Computed values

AgP15 in P-1, electrons in the conduction band; r2SCAN+SOC (remark: The undoped crystal's own electrons and holes change the coefficient by 10 μV/K or more up to 10¹⁸ per cm³ at 900 K, and the second set's often at heavier doping and lower temperature too. Those values hang on the gap, and on giving electrons and holes the same relaxation time. r2SCAN usually makes a gap too narrow. HSE06 gives these bands a gap of 1.64 eV); S at carrier concentration 1e+18 cm⁻³ and T = 600 K -644 μV K⁻¹; S at carrier concentration 1e+19 cm⁻³ and T = 600 K -447 μV K⁻¹; S at carrier concentration 1e+20 cm⁻³ and T = 600 K -259 μV K⁻¹; S at carrier concentration 1e+21 cm⁻³ and T = 600 K -104 μV K⁻¹
C12H10Cl2HgN2O4 in P-1, p-type conduction; r2SCAN+SOC; S at carrier concentration 1e+18 cm⁻³ and T = 600 K 687 μV K⁻¹; S at carrier concentration 1e+19 cm⁻³ and T = 600 K 488 μV K⁻¹; S at carrier concentration 1e+20 cm⁻³ and T = 600 K 289 μV K⁻¹; S at carrier concentration 1e+21 cm⁻³ and T = 600 K 98 μV K⁻¹
kalsilite (KAlSiO4) in P6_3, p-type conduction; HSE06+SOC; S at carrier concentration 1e+18 cm⁻³ and T = 600 K 799 μV K⁻¹; S at carrier concentration 1e+19 cm⁻³ and T = 600 K 601 μV K⁻¹; S at carrier concentration 1e+20 cm⁻³ and T = 600 K 403 μV K⁻¹; S at carrier concentration 1e+21 cm⁻³ and T = 600 K 212 μV K⁻¹
CaMg3O4 in Pmmm, p-type conduction; HSE06+SOC; S at carrier concentration 1e+18 cm⁻³ and T = 600 K 736 μV K⁻¹; S at carrier concentration 1e+19 cm⁻³ and T = 600 K 538 μV K⁻¹; S at carrier concentration 1e+20 cm⁻³ and T = 600 K 342 μV K⁻¹; S at carrier concentration 1e+21 cm⁻³ and T = 600 K 169 μV K⁻¹